crystal & space group & theory & n(0) & optical dielectric constant & n at 589 nm & double refraction at long wavelengths & birefringence Δn at 589 nm & Abbe number V_d \\
\hline
orthorhombic NaZn2(SeO3)2(OH) & Pnma, No. 62 & r²SCAN shifted to the HSE06 gap & 1.78 & 3.17 & 1.81 & 0.054 & 0.058 & 41 \\